{"formula": "monoclinic Mg-Ag-Ga compound MgAg5Ga6", "sg": "No. 12", "xc": "r²SCAN", "unit cell volume (Z = 2) [Å³]": 413.8}
{"formula": "Ag3GaI4", "sg": "Cm", "xc": "r2SCAN+rVV10", "unit cell volume [Å³]": 532.6, "number of formula units Z": 2}